formula & symmetry & theory & calculated bandgap [eV] \\
\hline
alpha-Hg2MoO4 & C2/c & GW (G₀W₀@HSE06) & 3.23 \\
Li2Pt3 & P-3m1 & HSE06 & 0.00 \\
Cu2MgP2 & P-3m1 & HSE06 & 0.00 \\
Au2BaSiS4 & I222 & HSE06 & 1.68 \\